Calculated properties

| Formula | Space group | Theory | Coefficient of linear expansion at 300 K averaged over the three principal axes [ppm/K] | Mode-averaged Grüneisen parameter at T = 300 K | Constant-pressure heat capacity at 300 K [J/(mol K)] | Entropy at 298.15 K [J/(mol K)] | experimental value |
|---|---|---|---|---|---|---|---|
| Ag2AlGaTe4 | I-4, #82 | PBEsol | 6.093 | 0.683 | 191.68 | 343.68 | - |
| rocksalt table salt (NaCl) | Fm-3m, #225 | PET-OMAD-S (machine-learned potential) | 37.06 | 1.550 | 50.36 | 72.46 | linear thermal expansion coefficient = 39.7 10⁻⁶/K (cubic, single crystal, 298 K), Grüneisen parameter = 1.57 (high-temperature limit, thermal expansion data), heat capacity = 50.5 J/(mol K) (halite, 300 K), standard entropy = 72.1 J/(mol K) (halite, 298.15 K) |